DFT results

a search for surface states (r²SCAN) predicts that orthorhombic Mg2CdZn2S5 (space group Pmm2, orthorhombic) (face: (1 0 0)) has a calculated surface bandgap Eg of 2.58 eV.